Compound; Space group; Case; Functional; Remark; Result
rhombohedral AlCdAsSe; R3m; In dopant on a Cd site (In_Cd), defect formation energy minimized over growth conditions; r2SCAN+rVV10 with HSE06 band edges; -; "defect formation energy at the valence band maximum (q = +1) -0.93 eV; defect formation energy at the valence band maximum (q = 0) 1.06 eV; defect formation energy at the valence band maximum (q = -1) 3.26 eV"
orthorhombic Mg₃Cs₄H₁₀; Cmce; Mg vacancy defect (Vac_Mg), 8f site at (0, 0.12, 0.84), in equilibrium with the host's decomposition products; r2SCAN with HSE06 band edges; -; "defect formation energy at the valence band maximum (q = +2) -1.74 eV; defect formation energy at the valence band maximum (q = +1) 0.95 eV; defect formation energy at the valence band maximum (q = 0) 2.14 eV; defect formation energy at the valence band maximum (q = -1) 5.69 eV; defect formation energy at the valence band maximum (q = -2) 8.15 eV"
orthorhombic HfScCuS₄; Imma; Sc-on-Cu antisite (Sc_Cu), defect formation energy minimized over growth conditions; r2SCAN with HSE06 band edges; further charges may be stable; "defect formation energy at the valence band maximum (q = +2) -1.37 eV; defect formation energy at the valence band maximum (q = +1) -0.49 eV; defect formation energy at the valence band maximum (q = 0) 0.40 eV"
kesterite-type ZnAg₂GeSe₄; -; Ag-on-Zn antisite (Ag_Zn), defect formation energy minimized over growth conditions; r2SCAN with HSE06 band edges; further charges may be stable; defect formation energy at the valence band maximum (q = -1) 0.92 eV
HP2-SiS₂; P2₁/c; P dopant on a Si site (P_Si), crystallographic site 4e at (0.2, 0.13, 0.66), synthesis conditions most favoring the defect; r2SCAN with HSE06 band edges; -; "defect formation energy at the valence band maximum (q = +1) -1.27 eV; defect formation energy at the valence band maximum (q = 0) 1.17 eV; defect formation energy at the valence band maximum (q = -1) 3.77 eV"
cubic Sn₄Zn₃BaO₁₂; Im-3; Sb dopant on a Sn site (Sb_Sn), defect formation energy minimized over growth conditions; r2SCAN with HSE06 band edges; further charges may be stable; defect formation energy at the valence band maximum (q = +1) -2.80 eV
tetragonal Ga₃CuAs₂Te₂; P-4m2; Si dopant on a Ga site (Si_Ga), defect at 1d (0, 0, 0.5), synthesis conditions under which it forms most readily; r2SCAN+rVV10 with HSE06 band edges; -; "defect formation energy at the valence band maximum (q = +1) 0.23 eV; defect formation energy at the valence band maximum (q = 0) 1.16 eV; defect formation energy at the valence band maximum (q = -1) 2.51 eV"
triclinic C₁₈H₁₅CrNO₃; P-1; H vacancy defect (Vac_H), Wyckoff position 2i (0.18, 0.81, 0.85), chemical potentials set by the decomposition products; r2SCAN+rVV10 with HSE06 band edges; further charges may be stable; "defect formation energy at the valence band maximum (q = 0) 2.09 eV; defect formation energy at the valence band maximum (q = -1) 5.29 eV"
CsTbZnSe3; Cmcm; Mg on Tb's site, in the growth that favours it most; r2SCAN+rVV10 with HSE06 band edges; further charges may be stable; "defect formation energy at the valence band maximum (q = +1) 0.58 eV; defect formation energy at the valence band maximum (q = 0) 0.57 eV; defect formation energy at the valence band maximum (q = -1) 1.27 eV"
K3AlAs2; P-1; K vacancy, site 2i at 0.22 0.58 0.26, in the growth that favours it most; r2SCAN+rVV10 with HSE06 band edges; further charges may be stable; "defect formation energy at the valence band maximum (q = 0) 0.39 eV; defect formation energy at the valence band maximum (q = -1) 0.77 eV"
olivine-type Al₂MgS₄; -; native S interstitial (Sᵢ), defect formation energy minimized over growth conditions; r2SCAN with HSE06 band edges; -; "defect formation energy at the valence band maximum (q = +4) -0.10 eV; defect formation energy at the valence band maximum (q = +3) 0.38 eV; defect formation energy at the valence band maximum (q = +2) -0.14 eV; defect formation energy at the valence band maximum (q = +1) 0.84 eV; defect formation energy at the valence band maximum (q = 0) 2.11 eV; defect formation energy at the valence band maximum (q = -1) 5.58 eV"
Rb4Mg3H10; Cmce; Al on Mg's site, site 4a at 0 0 0, in equilibrium with the phases into which the crystal would decompose; r2SCAN with HSE06 band edges; further charges may be stable; "defect formation energy at the valence band maximum (q = +1) -2.29 eV; defect formation energy at the valence band maximum (q = -1) 6.26 eV"